Computed values

## PdAu₂Cu₂Zn₂ in C2/m, monoclinic
PET-OMAD-S (machine-learned potential) results
unit cell volume: 197.0 Å³
number of atoms in the cell: 14

## Cu₈SbAs₃ in Amm2, orthorhombic
MACE-MPA-0 (machine-learned potential) results
unit cell volume: 359.2 Å³
number of formula units Z: 2